Computed values

Calculations on Ga2CuPdLa (I-4m2) with r²SCAN yield a field gradient Vzz (La) of 0.25 ×10²¹ V/m², a field gradient's asymmetry (La) of 0.00, a quadrupole coupling size (La) of 1.24 MHz, a highest NQR line (La) of 0.267 MHz, a field gradient Vzz (Pd) of 5.27 ×10²¹ V/m² and a field gradient's asymmetry (Pd) of 0.00.

Calculations on PaTm3Cs3S8 (R-3m) with HSE (remark: 4f levels left out) yield a calculated least direct gap of 1.72 eV.

With r2SCAN+rVV10, we obtain for LaMg2Bi2 (Cmcm) a colour CIELAB (L*) of 79, a colour CIELAB (a*) of -2, a colour CIELAB (b*) of 1 and a colour CIELAB (C*) of 3.

With r²SCAN, we obtain for Al5Ni2Y (I4/mmm) a states at the Fermi level of 0.35 per eV per atom.

With r²SCAN, we obtain for β-beryllium oxide a lowest optical phonon at the zone centre (negative if imaginary) of 188.9 cm⁻¹.

Calculations on the (001) face of Pd2Ca5 (C2/c) (terminated by CaPd over Ca) with r²SCAN yield a tensile surface stress averaged over directions of 0.4 N/m.

Calculations on Sc5As3 (Pnma) with r2SCAN+rVV10 yield a formation energy of -1.27 eV/atom.

With r2SCAN+rVV10, we obtain for CuTl2I2F2 (P-1) an electron mass within layers of 2.2 m_e, an electron density of states mass of 3.9 m_e, an effective density of conduction states at 300 K of 1.9e+20 per cm³, a distance to the next conduction band of its spin of 2.33 eV, a hole mass of 0.93 m_e and a hole mass within layers of 0.65 m_e.

Calculations on InPd2Zr2P (I-42d) with mBEEF (remark: doubtful) yield an electron effective mass of 0.57 m_e.

Calculations on RuAgNaBr6 (P-31c) with r2SCAN+rVV10 yield a mean Bader charge (Na) of 0.86 e, a mean Bader charge (Ag) of 0.59 e, a mean Bader charge (Ru) of 1.08 e and a mean Bader charge (Br) of -0.42 e.

With r²SCAN, we obtain for AuRhSr4 (P4/mmm) an elastic constant (C11) of 47.7 GPa, an elastic constant (C12) of 36.1 GPa, an elastic constant (C13) of 10.4 GPa, an elastic constant (C33) of 72.0 GPa, an elastic constant (C44) of 4.5 GPa and an elastic constant (C66) of 32.0 GPa.

Calculations on RuUS3 (Pnma) with r2SCAN shifted to the HSE06 gap yield a calculated onset above band gap of 0.05 eV, an onset of direct absorption at 10 per μm of 1.85 eV, a direct absorption at 589 nm of 35 per μm and an efficiency of an ideal solar cell 0.5 μm thick by direct absorption of 28.8 %.

With r²SCAN, we obtain for RhRu2V5 (I4/mmm) a resistivity times mean free path along worst axis of 10.4 ×10⁻¹⁶ Ω m² and a spin polarisation of current of 12 %.

With r2SCAN with spin–orbit coupling, we obtain for hole carriers in lithium hexafluoroaurate (LiAuF6) (R-3) (remark: The holes are so heavy that they may hop rather than move in bands, which the calculation assumes) a highest power factor over relaxation time (300 K) of 14 ×10¹⁰ W/(m K² s), a highest power factor over relaxation time (600 K) of 13 ×10¹⁰ W/(m K² s) and a highest power factor over relaxation time (900 K) of 11 ×10¹⁰ W/(m K² s).

With r²SCAN, we obtain for MgAuGa5 (P4/mmm) a wavelength (dip in reflectance) of 570 nm and a reflectance (dip in reflectance) of 75 %.

With GGA-PBEsol, we obtain for Fe2VB4 (Immm) a magnetic moment of 0.32 μB/atom.

With r2SCAN with spin–orbit coupling, we obtain for hole carriers in C16H11Cl4CsO6 (P-1) (remark: The holes are so heavy that they may hop rather than move in bands, which the calculation assumes) a Seebeck coefficient at 300 K (doping 1e+18 per cm³) of 724 μV/K, a Seebeck coefficient at 300 K (doping 1e+19 per cm³) of 525 μV/K, a Seebeck coefficient at 300 K (doping 1e+20 per cm³) of 326 μV/K and a Seebeck coefficient at 300 K (doping 1e+21 per cm³) of 120 μV/K.

Calculations on lanthanum chromate(V) (LaCrO4) (I41/amd) with r2SCAN+U yield an electrons per atom (filled shells, La 5d) of 1.1, a band centre from the valence band top (filled shells, La 5d) of -4.57 eV, an electrons per atom (filled shells, La 4f) of 0.2, a band centre from the valence band top (filled shells, La 4f) of -3.59 eV, an electrons per atom (filled shells, Cr 3d) of 3.9 and a band centre from the valence band top (filled shells, Cr 3d) of -5.00 eV.

With r2SCAN with HSE06 band edges, we obtain for Er on Lu's site in scheelite LuNbO4 (I41/a) (in the growth that favours it most) (remark: further charges may be stable) a formation energy with Fermi level at valence band top (charge 0) of 0.07 eV.

With r²SCAN, we obtain for Sn2NiTa6 (P-62m) an absorption of a small sphere in water (400 to 700 nm) of 12 μm²/μm³ and an absorption of a small sphere in water (700 to 1350 nm) of 3.9 μm²/μm³.

Calculations on a Cu substitutional on Mg (CuMg) in Zn3LaMg2 (P6/mmm) (substitution level 1/12) with r2SCAN+SOC yield a density of states within about 0.4 eV of the Fermi level of 0.421 states/eV per atom.

Calculations on Cu2HgSiS4 (I-42m) (at 300 K) with r²SCAN yield a frequency below which heat is carried (50%) of 27 cm-1 and a frequency below which heat is carried (90%) of 86 cm-1.

Calculations on Sn3Rh4Ca2Ge (P-4m2) with r²SCAN yield a states at Fermi level with spin-orbit coupling of 0.48 per eV per atom.

Calculations on conduction electrons in InBaGeF (P4/nmm) with r2SCAN with spin–orbit coupling (remark: The undoped crystal's own electrons and holes change the coefficient by 10 μV/K or more up to 10²⁰ per cm³ at 300 K, up to 10²⁰ at 600 K and up to 10²¹ at 900 K, and the second set's often at heavier doping and lower temperature too. Those values, of which some even have their sign reversed, hang on the overlap, and on giving electrons and holes the same relaxation time. r2SCAN can close a real gap. HSE06 gives these bands no gap) yield a Seebeck coefficient at 600 K (doping 1e+18 per cm³) of 7 μV/K and a Seebeck coefficient at 600 K (doping 1e+19 per cm³) of 7 μV/K.